First-principles data

[DFT (r2SCAN)] NaCaSiO₃(OH) (space group P2₁, no. 4): bulk-to-shear modulus ratio = 1.82, longitudinal sound velocity = 7.38 km/s, shear-wave speed cs = 4.15 km/s, Debye velocity = 4.62 km/s, ΘD = 608 K, κ_min = 1.7 W m⁻¹ K⁻¹
[hybrid DFT (HSE06)] Sr3MgPtO6 (space group R-3c), Sr vacancy (remark: further charges may be stable): (−1/−2) double acceptor level above the valence band = 0.81 eV, (−1/−2) double acceptor level below the conduction band = 3.68 eV
[DFT (r2SCAN)] In₂Cu₂Hf₂Se₅S (space group Pm, no. 6), under uniaxial strain of -3% in the [100] direction: ΔE vs. the undeformed cell = 1.886 meV atom⁻¹, uniaxial stress (tension positive) = -0.687 GPa
[DFT (PBEsol)] IrAgCuAl₅ (space group P3m1, no. 156): formation energy = -0.31 eV per atom
[DFT (r2SCAN)] Ca₂MgTcO₆ (space group P2₁/c, no. 14): net magnetic moment μ = 0.10 μB per atom
[DFT (r2SCAN)] In3Ga2P4Sb (space group R3m) (remark: without LO-TO splitting): highest-frequency Γ mode without LO–TO splitting = 359 cm-1
[r²SCAN+U] CoFeSb₄O₁₂ (space group Cmmm, no. 65): 5p orbital population per Sb atom (occupied states) = 1.1, centre of gravity of the occupied Sb 5p states with respect to the top of the valence band = -6.73 eV, 2p orbital population per O atom (occupied states) = 5.1, centre of gravity of the occupied O 2p states with respect to the top of the valence band = -4.53 eV
[DFT (r2SCAN)] MgMo2O7 (space group Pa-3): net magnetic moment μ = 0.00 μB per atom
[DFT (r2SCAN)] Fe3PtN (space group Pm-3m), neutral N vacancy, N-rich: formation energy = 0.70 eV
[r²SCAN+rVV10 with HSE06 band edges] C9H6CrO3 (space group P21/m), F on O's site, site 4f at 0.43 0.06 0.28: (+1/0) donor level above the valence band = 1.55 eV, (+1/0) donor level below the conduction band = 2.63 eV, (0/−1) acceptor level above the valence band = 3.45 eV
[r²SCAN+rVV10 with HSE06 band edges] Mg2ZnTe3 (space group Cc), Mg on Zn's site, in the growth that favours it most: charge-state 0 formation energy (EF at the VB maximum) = -0.03 eV
[r²SCAN+rVV10] Tl₂BaThSe₄ (space group P2/m, no. 10): 6s orbital population per Tl atom (occupied states) = 1.9, centre of gravity of the occupied Tl 6s states with respect to the top of the valence band = -4.75 eV, 6p orbital population per Tl atom (occupied states) = 0.9, 5p orbital population per Ba atom (occupied states) = 6.0, centre of gravity of the occupied Ba 5p states with respect to the top of the valence band = -12.70 eV, 6d orbital population per Th atom (occupied states) = 2.3
[DFT (r2SCAN)] NbSb₂ (space group C2/m, no. 12): Fermi-level density of states g(EF) in the presence of SOC = 0.12 per eV per atom
[hybrid DFT (HSE06)] Na₃Sc₃Ga₂N₆ (space group P6̄, no. 174), +1.6% biaxial strain parallel to (0001), zero out-of-plane strain: theoretical direct band gap = 1.054 eV
[MACE-MPA-0+D3(BJ) (machine-learned potential)] chalcopyrite AgAlSe₂, Ru dopant on an Ag site (RuAg), sublattice concentration 1/10: substitutional energy = 2.57 eV
[DFT (r2SCAN)] ZrPd6Au5 (space group Cmmm): avg. Im ε_inter for λ from 800 to 2500 nm = 36
[r²SCAN+rVV10] Al₂P₂Se₆ (space group R3, no. 146): 3p orbital population per Al atom (occupied states) = 1.8, 3p orbital population per P atom (occupied states) = 2.9, 4p orbital population per Se atom (occupied states) = 4.4, centre of gravity of the occupied Se 4p states with respect to the top of the valence band = -3.56 eV
[DFT (r2SCAN)] BaPd₂SnS₄ (space group I4̄2m, no. 121) (remark: metallic, and in good metals electrons carry most of the heat): bulk-to-shear modulus ratio = 2.84, longitudinal sound velocity = 4.21 km/s, shear-wave speed cs = 2.06 km/s, Debye velocity = 2.32 km/s, ΘD = 243 K, κ_min = 0.58 W m⁻¹ K⁻¹
[hybrid DFT (HSE06)] AgIrS₂ (space group P2₁/m, no. 11): theoretical direct band gap = 2.11 eV
[DFT (r2SCAN)] SrZnSn (space group P6₃/mmc, no. 194): volume per atom = 28.4 A^3/atom
[r²SCANh] Ge₂Te₃ (space group P3̄1m, no. 162): theoretical electronic band gap = 0.00 eV
[hybrid DFT (HSE06)] FeGa₂Cl₈ (space group C2/c, no. 15): theoretical electronic band gap = 3.90 eV
[DFT (r2SCAN)] Cu₂SiS₃ (space group Cmc2₁, no. 36) (remark: signs depend on the cell's orientation): ionic contribution to the electro-optic coefficient r51 = 0.71 pm/V, ionic contribution to the electro-optic coefficient r33 = -0.88 pm/V, ionic contribution to the electro-optic coefficient r13 = 0.08 pm/V, ionic contribution to the electro-optic coefficient r42 = 0.63 pm/V, ionic contribution to the electro-optic coefficient r23 = 0.00 pm/V
[DFT (r2SCAN)] ThIrGa (space group P-62m): wavelength at the reflectance minimum = 540 nm, dip reflectivity R_dip = 46 %